Simulation summary

Au2GeTe3 in Cmc21 by r2SCAN+rVV10 => mean net atomic charge of Au from Bader analysis -0.26 e, mean net atomic charge of Ge from Bader analysis 0.40 e, mean net atomic charge of Te from Bader analysis 0.04 e
Ti2NbAuN in P4/mmm by r2SCAN => avg. Im ε_inter for λ from 800 to 2500 nm 38
AgAsO2 in No. 5 by r2SCAN (remark: signs depend on the cell's orientation) => optical-phonon contribution to the Pockels tensor element r12 1.36 pm/V, optical-phonon contribution to the Pockels tensor element r52 -0.38 pm/V, optical-phonon contribution to the Pockels tensor element r43 -0.20 pm/V, optical-phonon contribution to the Pockels tensor element r22 -0.22 pm/V, optical-phonon contribution to the Pockels tensor element r61 0.89 pm/V, optical-phonon contribution to the Pockels tensor element r63 -0.01 pm/V
Cu8O7 in No. 119 by r2SCAN+U => spin polarization at EF -100 %
Be3Ru2 in No. 127 by r2SCAN => Re(ε) at 633 nm 3.8, ε2 at 633 nm 26
Al6Tc in No. 63 by r2SCAN => plasma energy ħω_p 3.27 eV, rms electron group velocity at EF 5.46 ×10⁵ m/s, bulk resistivity × electron mean free path 27.5 ×10⁻¹⁶ Ω m², plasma frequency along the direction where it is lowest 2.48 eV, maximum plasma frequency 3.72 eV, ρλ along the most favorable axis 22.4 ×10⁻¹⁶ Ω m²
RhTiMg in No. 129 by r2SCAN => unscreened free-carrier plasma energy ħω_p 3.27 eV, smallest eigenvalue of the unscreened plasma frequency tensor 2.21 eV, lowest-energy plasmon 10.75 eV, plasmonic FOM (−Re ε/Im ε) at 633 nm 0.10, solar absorptivity of the opaque material 41 %, visible light transmittance of a 10 nm film 17 %
calcium indium sulfide (CaIn2S4) in No. 63 by r2SCAN shifted to the HSE06 gap => long-wavelength refractive index 2.63, electronic dielectric constant 6.92, refractive index at a wavelength of 589 nm 2.94, Δn(λ → ∞) 0.068, birefringence Δn at 589 nm 0.201, direct absorption edge (α = 1 μm⁻¹) 2.09 eV
ThTi2O6 in C2/c, at 600 K by r2SCAN => κ_lat 2.5 W/mK, isotopically pure κph 2.5 W/mK, κL at 100 nm grain size 2.2 W/mK, lattice thermal diffusivity 0.79 mm²/s, isochoric volumetric heat capacity 3.15 MJ/(m³ K), heat-capacity-weighted mean anharmonic linewidth relative to frequency (%) 6.8
P-3m1 Mg3Sb2(0001) grown on Fd-3m Si(111) by r2SCAN+rVV10 with HSE06 band edges => valence band offset ΔEv (positive if lower in Si) 0.473 eV
Tl3Na3GeI8 in No. 166 by r2SCAN+rVV10 => specific heat at constant volume at 298 K 0.209 J g⁻¹ K⁻¹
Zn3Pd2Sr2(110) slab in No. 12, thickness t = 11.4 Å by HSEsol => workfunction 2.73 eV
Bi4Nb2O11 in P-1 by HSE06 => electronic dielectric constant 5.50, optical refractive index 2.35, birefringence 0.092, optical reflectivity at photon energies below Eg 0.162, electronic polarisability 35.5 Å³ per formula unit
Be2MgS3 in No. 9, nickel on the magnesium site by r2SCAN with HSE06 band edges => 0–0 transition energy for hole capture starting from charge state -1 2.74 eV, E_rel (h⁺ capture at q = -1) 0.31 eV, avg. phonon energy (h⁺ capture at q = -1) 56 meV, lower limit on the Huang–Rhys factor for hole capture by a center of charge -1 5.5, classical activation energy for non-radiative capture of a hole by the defect with charge -1 4.79 eV, photoluminescence peak energy for radiative recombination of a valence-band hole with the defect in charge state -1 2.44 eV
IrInScO6 in No. 150 by r2SCAN => maximum local moment m_max 1.11 μB, net magnetization 0.00 T, lowest energy among non-FM spin configurations, referenced to FM -60 meV per magnetic atom
tetragonal perovskite strontium hafnate, bromine on the oxygen site (6-fold site), substituted fraction x = 1/18 by HSE06 (remark: doubtful: it includes the strain energy of another functional's geometry) => substitution energy E_sub 7.48 eV
C10H18CuN4O14P4 in No. 2 by r2SCAN+rVV10 => formation energy relative to the convex hull 211 meV atom⁻¹, atomization energy per atom 4.69 eV per atom, D_calc 2.10 g/cm^3
Hg2Cd2SeSTe2 in No. 6 by HSE06 => mixing enthalpy with respect to Pm CdHgSeTe and Pm CdHgSTe 4.991 meV atom⁻¹
InYSe3 in No. 11 by HSE06 => calculated smallest direct gap 2.01 eV, calculated band gap with SOC 1.97 eV
NaNpF6 in Fm-3m by r2SCAN => Np-site μ_spin magnitude (incl. SOC) 1.65 μB, total spin mag. moment incl. SO coupling 1.88 μB per formula unit
MgBeSn2P4 in I-4, at 300 K by r2SCAN => wavenumber below which modes carry 50% of the heat in a polycrystal with 100 nm grains 70 cm-1, wavenumber below which modes carry 90% of the heat in a polycrystal with 100 nm grains 166 cm-1
Yb3Ag2 in P4/mbm by r2SCAN => absorptive part of the interband relative permittivity at 3 eV 4.7, absorptive part of the interband relative permittivity at 5 eV 2.2
Heusler VGaFe2, (001) in-plane biaxial strain of -1.5% by r2SCAN => frequency of the lowest Γ-point optical mode (negative values denote imaginary frequencies) 227.8 cm-1
indium antimonide (InSb) in No. 63, (010) in-plane biaxial strain of -0.5% by HSE06 => calculated bandgap 0.00 eV [measured: unstrained InSb (sphalerite, F-43m): band gap 0.18 eV (at Γ)]